Simulation summary

Formula & Space group & Functional & Volume of the conventional unit cell [Å³] & Number of atoms in the cell \\
\hline
Au$_2$AsPO$_8$ & C2, no. 5 & r²SCAN+D3(BJ)-ATM & 342.9 & 24 \\